Crystal	Space group	experimental value	Theory	Remark	Result
Li2Ni3F8	Pmna	-	r²SCAN+U	the magnetic order is undecided	site magnetic moment (max.) 1.76 μ_B; magnetization 0.00 T; energy change from FM to the most stable non-FM ordering -10 meV per magnetic atom
WP	P6₃/mmc	WP (B31, Pnma): band gap 0 eV (a metal, no gap)	DFT-PBEsol	-	calculated energy band gap 0.00 eV